First-principles data

LaGaSn (space group P3m1, no. 156) by r²SCAN => nearest neighbours (Ga–Sn) 2.73 Å, nearest neighbours (La–Ga) 3.09 Å
MgZn4Co6O16 (space group Cm, no. 8) by r2SCAN+U => nearest neighbours (Zn–O) 1.81 Å, nearest neighbours (Co–O) 1.82 Å, nearest neighbours (Mg–O) 1.98 Å
KPuBr6 (space group R-3) by r2SCAN+U => nearest neighbours (Pu–Br) 2.69 Å, nearest neighbours (K–Br) 3.35 Å
La5Sn2Ge2 (space group Cmce, no. 64) by r²SCAN => nearest neighbours (Ge–Ge) 2.77 Å, nearest neighbours (La–Ge) 3.28 Å, nearest neighbours (La–Sn) 3.30 Å
MnZnSb (space group P2_1/m, no. 11) by r²SCAN => nearest neighbours (Mn–Zn) 2.68 Å, nearest neighbours (Zn–Sb) 2.71 Å
C11H9NO2 (space group P-1) by r2SCAN+rVV10 => nearest neighbours (C–H) 1.08 Å, nearest neighbours (C–O) 1.21 Å, nearest neighbours (C–N) 1.30 Å, nearest neighbours (C–C) 1.35 Å
Ag4Au3 (space group C2/m) by r²SCAN => nearest neighbours (Ag–Ag) 2.72 Å, nearest neighbours (Ag–Au) 2.77 Å, nearest neighbours (Au–Au) 2.79 Å
lead orthosilicate (space group C2/c, no. 15) by r²SCAN => nearest neighbours (Si–O) 1.62 Å, nearest neighbours (Pb–O) 2.20 Å
Cu7Al (space group Fm-3m, no. 225) by r²SCAN => nearest neighbours (Cu–Al) 2.55 Å, nearest neighbours (Cu–Cu) 2.55 Å
GdYO2Cl2 (space group P4mm, no. 99) by r²SCAN => nearest neighbours (Y–O) 2.24 Å, nearest neighbours (Gd–O) 2.28 Å, nearest neighbours (Gd–Cl) 3.08 Å, nearest neighbours (Y–Cl) 3.09 Å
Y3Mg3RhGa2 (space group P-62m, no. 189) by r²SCAN => nearest neighbours (Mg–Rh) 2.76 Å, nearest neighbours (Mg–Ga) 2.84 Å, nearest neighbours (Y–Rh) 2.98 Å
beta-tellurium dioxide by r2SCAN+rVV10 => nearest neighbours (Te–O) 1.91 Å